First-principles data

Crystal; Symmetry; Case; Functional; Remark; Result
HfS2; Fd-3m; holes in the valence band; r2SCAN + SOC; The undoped crystal's own electrons and holes change the coefficient by 10 μV/K or more up to 10¹⁸ per cm³ at 900 K, and the second set's often at heavier doping and lower temperature too. Those values hang on the gap, and on giving electrons and holes the same relaxation time. r2SCAN usually makes a gap too narrow. HSE06 gives these bands a gap of 1.37 eV; "thermopower S with 1e+18 carriers/cm³ at 600 K 654 μV/K; thermopower S with 1e+19 carriers/cm³ at 600 K 458 μV/K; thermopower S with 1e+20 carriers/cm³ at 600 K 268 μV/K; thermopower S with 1e+21 carriers/cm³ at 600 K 122 μV/K"
SrCa2Te3; P-3m1; holes; r2SCAN + SOC; -; "thermopower S with 1e+18 carriers/cm³ at 600 K 544 μV/K; thermopower S with 1e+19 carriers/cm³ at 600 K 348 μV/K; thermopower S with 1e+20 carriers/cm³ at 600 K 165 μV/K"
La2PdS3; C2/c; conduction-band electrons; r2SCAN + SOC; -; "thermopower S with 1e+18 carriers/cm³ at 600 K -463 μV/K; thermopower S with 1e+19 carriers/cm³ at 600 K -269 μV/K; thermopower S with 1e+20 carriers/cm³ at 600 K -107 μV/K; thermopower S with 1e+21 carriers/cm³ at 600 K -55 μV/K"
ZnHfN2; P3m1; holes in the valence band; HSE06 + SOC; -; "thermopower S with 1e+18 carriers/cm³ at 600 K 578 μV/K; thermopower S with 1e+19 carriers/cm³ at 600 K 382 μV/K; thermopower S with 1e+20 carriers/cm³ at 600 K 208 μV/K; thermopower S with 1e+21 carriers/cm³ at 600 K 92 μV/K"
Sr6YSc(BO3)6; R-3; holes; r2SCAN + SOC; The holes are so heavy that they may hop rather than move in bands, which the calculation assumes; "thermopower S with 1e+18 carriers/cm³ at 600 K 814 μV/K; thermopower S with 1e+19 carriers/cm³ at 600 K 616 μV/K; thermopower S with 1e+20 carriers/cm³ at 600 K 417 μV/K; thermopower S with 1e+21 carriers/cm³ at 600 K 216 μV/K"
Ba3Ga2N4; Pnna; conduction-band electrons; HSE06 + SOC; -; "thermopower S with 1e+18 carriers/cm³ at 600 K -463 μV/K; thermopower S with 1e+19 carriers/cm³ at 600 K -269 μV/K; thermopower S with 1e+20 carriers/cm³ at 600 K -107 μV/K"
BaSrZn2F8; I-4; holes in the valence band; HSE06 + SOC; -; "thermopower S with 1e+18 carriers/cm³ at 600 K 733 μV/K; thermopower S with 1e+19 carriers/cm³ at 600 K 535 μV/K; thermopower S with 1e+20 carriers/cm³ at 600 K 338 μV/K; thermopower S with 1e+21 carriers/cm³ at 600 K 148 μV/K"
Mg2Ti3O8; P6_3mc; holes in the valence band; HSE06 + SOC; -; "thermopower S with 1e+18 carriers/cm³ at 600 K 866 μV/K; thermopower S with 1e+19 carriers/cm³ at 600 K 668 μV/K; thermopower S with 1e+20 carriers/cm³ at 600 K 470 μV/K; thermopower S with 1e+21 carriers/cm³ at 600 K 271 μV/K"